Simulation summary

Compound  Theory  Conventional cell volume (Z = 2) [Å³]
tetragonal CoBaS₂  DFT-r2SCAN  179.9